Computed values

ScAlTa2O8 (P2/m)
functional: PET-OMAD-S (machine-learned potential)
unit-cell volume (Z = 1): 132.4 Å³